Simulation summary

crystal & symmetry & system & functional & remark & result \\
\hline
GaN covered by amorphous Ge0.4Si0.6O2 & - & - & r2SCAN with hybrid band edges & a learned potential made the glass & valence band offset (barrier for holes) 2.886 eV \\
NdRuAsO & P4/nmm & (001) surface, ending in Nd over 2 O & r2SCAN & - & workfunction 3.56 eV \\